According to GFN1-xTB (tight binding), B2PN [#115] has a mixing enthalpy with respect to F-43m BP and F-43m BN of 475.1 meV per atom.